Computed values

According to r2SCAN+U and HSE06, monoclinic NiSn(PO$_4$)$_2$ [#11] has a strongest infrared line of 871 cm-1, a strongest infrared line's intensity of 1459 km/mol, a total infrared intensity of 8283 km/mol and a highest polar longitudinal frequency of 1285 cm-1. At the r²SCAN level, hexagonal LiCdBO$_3$ shows a strongest infrared line of 1226 cm-1, a strongest infrared line's intensity of 2463 km/mol, a total infrared intensity of 3989 km/mol and a highest polar longitudinal frequency of 1359 cm-1. At the r2SCAN+rVV10 and r2SCAN level, tetragonal Ba$_3$InS$_4$Cl [#140] shows a strongest infrared line of 341 cm-1, a strongest infrared line's intensity of 576 km/mol, a total infrared intensity of 2892 km/mol and a highest polar longitudinal frequency of 379 cm-1. At the r2SCAN+U+rVV10 and HSE06 level, NH4FePO4·H2O [Pc] shows a strongest infrared line of 2982 cm-1, a strongest infrared line's intensity of 1698 km/mol, a total infrared intensity of 12725 km/mol and a highest polar longitudinal frequency of 3568 cm-1. At the r²SCAN level, orthorhombic La$_4$O$_4$Se$_2$S [#38] shows a strongest infrared line of 290 cm-1, a strongest infrared line's intensity of 2435 km/mol, a total infrared intensity of 9121 km/mol and a highest polar longitudinal frequency of 516 cm-1. According to r2SCAN+U and HSE06, AgCuFeF6 [C2/c] has a strongest infrared line of 403 cm-1, a strongest infrared line's intensity of 494 km/mol, a total infrared intensity of 2197 km/mol and a highest polar longitudinal frequency of 577 cm-1. At the r2SCAN and HSE06 level, hexagonal plutonium fluoride (PuF$_3$) [#194] shows a strongest infrared line of 166 cm-1, a strongest infrared line's intensity of 513 km/mol, a total infrared intensity of 1144 km/mol and a highest polar longitudinal frequency of 458 cm-1. At the r2SCAN+rVV10 and r2SCAN level, orthorhombic bismuth indium tin sulfide (BiInSn$_2$S$_5$) [#36] shows a strongest infrared line of 107 cm-1, a strongest infrared line's intensity of 1947 km/mol, a total infrared intensity of 6322 km/mol and a highest polar longitudinal frequency of 349 cm-1. According to r2SCAN+U and HSE06, cubic yttrium iron fluoride (YFeF$_6$) [#225] has a strongest infrared line of 477 cm-1, a strongest infrared line's intensity of 2482 km/mol, a total infrared intensity of 3315 km/mol and a highest polar longitudinal frequency of 631 cm-1. According to r2SCAN+rVV10 and r2SCAN, tetragonal silver hafnium telluride (Ag$_4$HfTe$_4$) [#121] has a strongest infrared line of 189 cm-1, a strongest infrared line's intensity of 174 km/mol, a total infrared intensity of 360 km/mol and a highest polar longitudinal frequency of 195 cm-1. At the r²SCAN level, hexagonal K$_2$GeF$_6$ [#186] shows a strongest infrared line of 591 cm-1, a strongest infrared line's intensity of 540 km/mol, a total infrared intensity of 1575 km/mol and a highest polar longitudinal frequency of 641 cm-1. According to r²SCAN, orthorhombic calcium copper oxide (CaCu$_2$O$_4$) [#53] has a strongest infrared line of 660 cm-1, a strongest infrared line's intensity of 786 km/mol, a total infrared intensity of 2778 km/mol and a highest polar longitudinal frequency of 715 cm-1. At the r2SCAN+rVV10 and r2SCAN level, rhombohedral CaC$_2$S$_2$O$_6$F$_6$ [#148] shows a strongest infrared line of 1232 cm-1, a strongest infrared line's intensity of 3479 km/mol, a total infrared intensity of 6695 km/mol and a highest polar longitudinal frequency of 1311 cm-1. According to r2SCAN and HSE06, orthorhombic yttrium chromium sulfide (YCrS$_3$) [#62] has a strongest infrared line of 256 cm-1, a strongest infrared line's intensity of 407 km/mol, a total infrared intensity of 2665 km/mol and a highest polar longitudinal frequency of 380 cm-1. According to r2SCAN and HSE06, tetragonal GaMoSbO$_6$ [#102] has a strongest infrared line of 433 cm-1, a strongest infrared line's intensity of 2840 km/mol, a total infrared intensity of 8832 km/mol and a highest polar longitudinal frequency of 764 cm-1. At the r2SCAN+rVV10 and r2SCAN level, monoclinic potassium tin sulfide (K$_2$Sn$_2$S$_5$) [#15] shows a strongest infrared line of 217 cm-1, a strongest infrared line's intensity of 463 km/mol, a total infrared intensity of 2686 km/mol and a highest polar longitudinal frequency of 364 cm-1. According to r2SCAN+rVV10 and r2SCAN, monoclinic PtGeSe$_3$ [#12] has a strongest infrared line of 252 cm-1, a strongest infrared line's intensity of 154 km/mol, a total infrared intensity of 365 km/mol and a highest polar longitudinal frequency of 308 cm-1.